first-order quasi-harmonic phonons in HSE06 (with r²SCAN's k-mesh correction) run on MgZnO2 (P3m1) finished: HSE06 bulk modulus (Reuss average) at 300 K = 129.9 GPa, linear expansion coefficient α averaged over 300–1000 K with the HSE06 hybrid functional = 6.6 ppm/K, HSE06 direction-averaged linear CTE at 300 K = 4.8 ppm/K, HSE06 Grüneisen parameter γ at 300 K = 0.71, specific heat at constant pressure at 300 K calculated with HSE06 = 76.8 J/(mol K), (∂P/∂T)_V at 300 K (HSE06) = 1.87 MPa/K
DFT (r2SCAN) run on Sr2IrCuAl4 (Amm2) finished: E_hull = 4 meV per atom, cohesive energy of the solid = 4.15 eV atom⁻¹, DOS at the Fermi level = 0.45 per eV per atom, bare Sommerfeld coefficient = 8.48 mJ/(mol K²), density = 5.13 g/cm³, DFT+SOC formation energy = -0.520 eV atom⁻¹